| Formula | Space group | Functional | Result |
|---|---|---|---|
| ScS | P6₃/mmc | DFT (PBEsol) | unit cell volume (8 atoms) 137.0 Å³ |
| NdNiGa4 | Cmcm | r2SCAN meta-GGA | unit cell volume 421.7 Å³; number of atoms in the cell 24 |
| MoSeTe | Pmn21 | PET-MAD-S 1.6+D3(BJ) (machine-learned potential) | volume of the unit cell 287.4 Å³; number of formula units Z 4 |
| PbTiO₃ | Amm2 | r2SCAN meta-GGA | conventional cell volume 126.1 Å³; number of atoms in the cell 10 |
| AuCu3-type YSn₃ | - | DFT (PBEsol) | unit cell volume 100.2 Å³; number of formula units Z 1 |
| LiBi₃O₄At₂ | Amm2 | r2SCAN+D3(BJ) | unit-cell volume 425.5 Å³; number of formula units Z 2 |
| Mn₃PtH | P4̄m2 | r2SCAN meta-GGA | conventional cell volume 59.90 Å³; number of atoms in the cell 5 |
| In₃Ga₂AlAs₆ | P3m1 | DFT (PBE) | unit-cell volume (Z = 1) 319.6 Å³ |